Simulation summary

r2SCAN gives LaCaSrSbO6 (Pc) a Cv(50 K) of 36 J/(mol K), a Cv(100 K) of 91 J/(mol K), a Cv(200 K) of 165 J/(mol K), a Cv(298 K) of 201 J/(mol K), a Cv(600 K) of 235 J/(mol K) and a Cv(1000 K) of 244 J/(mol K).

r2SCAN gives BaMn2AsP (I4mm) a Cv(50 K) of 40.0 J/(mol K), a Cv(100 K) of 79.5 J/(mol K), a Cv(200 K) of 109.0 J/(mol K), a Cv(298 K) of 117.0 J/(mol K), a Cv(600 K) of 122.5 J/(mol K) and a Cv(1000 K) of 124.0 J/(mol K).

r2SCAN gives InPd5P (P4/mmm) a Cv(50 K) of 55.3 J/(mol K), a Cv(100 K) of 116.2 J/(mol K), a Cv(200 K) of 154.7 J/(mol K), a Cv(298 K) of 165.2 J/(mol K), a Cv(600 K) of 172.2 J/(mol K) and a Cv(1000 K) of 173.6 J/(mol K).

r2SCAN gives Fe2Zr3Sc2 (C2/m) a Cv(50 K) of 49.0 J/(mol K), a Cv(100 K) of 116.2 J/(mol K), a Cv(200 K) of 156.1 J/(mol K), a Cv(298 K) of 165.9 J/(mol K), a Cv(600 K) of 172.2 J/(mol K) and a Cv(1000 K) of 173.6 J/(mol K).

r2SCAN gives BaPt4Ge12 (Im-3) a Cv(50 K) of 156 J/(mol K), a Cv(100 K) of 304 J/(mol K), a Cv(200 K) of 388 J/(mol K), a Cv(298 K) of 406 J/(mol K), a Cv(600 K) of 420 J/(mol K) and a Cv(1000 K) of 422 J/(mol K).

r2SCAN predicts that CuAsTe (Pnma) has a Cv(50 K) of 28.5 J/(mol K), a Cv(100 K) of 53.4 J/(mol K), a Cv(200 K) of 68.1 J/(mol K), a Cv(298 K) of 71.7 J/(mol K), a Cv(600 K) of 74.1 J/(mol K) and a Cv(1000 K) of 74.4 J/(mol K).

r2SCAN predicts that magnesium nitride (Mg3N2) (R-3c) has a Cv(50 K) of 4.5 J/(mol K), a Cv(100 K) of 25.5 J/(mol K), a Cv(200 K) of 69.5 J/(mol K), a Cv(298 K) of 93.0 J/(mol K), a Cv(600 K) of 115.5 J/(mol K) and a Cv(1000 K) of 121.0 J/(mol K). In experiments on Mg3N2 (Ia-3), the heat capacity is 104.56 J/(mol K) (298 K).

r2SCAN predicts that Co2ZrSi2 (I4/mmm) has a Cv(50 K) of 13.0 J/(mol K), a Cv(100 K) of 46.5 J/(mol K), a Cv(200 K) of 88.5 J/(mol K), a Cv(298 K) of 105.5 J/(mol K), a Cv(600 K) of 119.5 J/(mol K) and a Cv(1000 K) of 122.5 J/(mol K).

r2SCAN gives ZnSnB2O6 (R-3) a Cv(50 K) of 17 J/(mol K), a Cv(100 K) of 56 J/(mol K), a Cv(200 K) of 118 J/(mol K), a Cv(298 K) of 156 J/(mol K), a Cv(600 K) of 211 J/(mol K) and a Cv(1000 K) of 233 J/(mol K).

r2SCAN predicts that marcasite-type FeP2 (Pnnm) has a Cv(50 K) of 2.4 J/(mol K), a Cv(100 K) of 17.4 J/(mol K), a Cv(200 K) of 46.8 J/(mol K), a Cv(298 K) of 59.7 J/(mol K), a Cv(600 K) of 70.5 J/(mol K) and a Cv(1000 K) of 73.2 J/(mol K).

r²SCAN+U predicts that Mg2FeAsO6 (R3) has a Cv(50 K) of 10 J/(mol K), a Cv(100 K) of 50 J/(mol K), a Cv(200 K) of 132 J/(mol K), a Cv(298 K) of 180 J/(mol K), a Cv(600 K) of 228 J/(mol K) and a Cv(1000 K) of 241 J/(mol K).

r²SCAN+rVV10 gives cadmium diarsenide (CdAs2) (P4_12_12) a Cv(50 K) of 28.2 J/(mol K), a Cv(100 K) of 50.7 J/(mol K), a Cv(200 K) of 66.6 J/(mol K), a Cv(298 K) of 70.8 J/(mol K), a Cv(600 K) of 73.8 J/(mol K) and a Cv(1000 K) of 74.4 J/(mol K).